Calculated properties

r2SCAN gives monoclinic Nb₄C₃N in P2/c a plasma frequency of 5.09 eV, a rms Fermi velocity of 6.44 ×10⁵ m/s, a resistivity times mean free path of 12.7 ×10⁻¹⁶ Ω m², a lowest plasma frequency of 4.61 eV, a highest plasma frequency of 5.65 eV and a resistivity times mean free path along best axis of 10.6 ×10⁻¹⁶ Ω m². r2SCAN gives Ag3SeS in C2/m a plasma frequency of 2.61 eV, a rms Fermi velocity of 4.14 ×10⁵ m/s, a resistivity times mean free path of 31.9 ×10⁻¹⁶ Ω m², a lowest plasma frequency of 1.07 eV, a highest plasma frequency of 4.04 eV and a resistivity times mean free path along best axis of 13.9 ×10⁻¹⁶ Ω m². r2SCAN gives orthorhombic Ca₃Al₂Ge₃ in Pnma a plasma frequency of 0.64 eV, a rms Fermi velocity of 3.14 ×10⁵ m/s, a resistivity times mean free path of 399 ×10⁻¹⁶ Ω m², a lowest plasma frequency of 0.41 eV, a highest plasma frequency of 0.80 eV and a resistivity times mean free path along best axis of 277 ×10⁻¹⁶ Ω m². r2SCAN predicts that tetragonal Mg₃RhPt₂ in P4/mmm has a plasma frequency of 5.07 eV, a rms Fermi velocity of 7.44 ×10⁵ m/s, a resistivity times mean free path of 16.2 ×10⁻¹⁶ Ω m², a lowest plasma frequency of 5.01 eV, a highest plasma frequency of 5.19 eV and a resistivity times mean free path along best axis of 15.1 ×10⁻¹⁶ Ω m². r2SCAN predicts that orthorhombic ordered TaW₀.₂₅Mo₀.₇₅ in Pmmm has a plasma frequency of 7.50 eV, a rms Fermi velocity of 7.51 ×10⁵ m/s, a resistivity times mean free path of 7.28 ×10⁻¹⁶ Ω m², a lowest plasma frequency of 7.01 eV, a highest plasma frequency of 7.90 eV and a resistivity times mean free path along best axis of 6.48 ×10⁻¹⁶ Ω m². r2SCAN predicts that TaPd6Cu in P4/mmm has a plasma frequency of 4.33 eV, a rms Fermi velocity of 3.94 ×10⁵ m/s, a resistivity times mean free path of 11.8 ×10⁻¹⁶ Ω m², a lowest plasma frequency of 3.27 eV, a highest plasma frequency of 4.77 eV and a resistivity times mean free path along best axis of 10.5 ×10⁻¹⁶ Ω m². r2SCAN predicts that orthorhombic BaInSn₃ in Cmcm has a plasma frequency of 4.96 eV, a rms Fermi velocity of 9.21 ×10⁵ m/s, a resistivity times mean free path of 20.1 ×10⁻¹⁶ Ω m², a lowest plasma frequency of 1.51 eV, a highest plasma frequency of 6.00 eV and a resistivity times mean free path along best axis of 13.7 ×10⁻¹⁶ Ω m². r2SCAN predicts that SrMgZnSn2 in P4/nmm has a plasma frequency of 4.46 eV, a rms Fermi velocity of 9.45 ×10⁵ m/s, a resistivity times mean free path of 26.8 ×10⁻¹⁶ Ω m², a lowest plasma frequency of 1.23 eV, a highest plasma frequency of 5.39 eV and a resistivity times mean free path along best axis of 18.8 ×10⁻¹⁶ Ω m².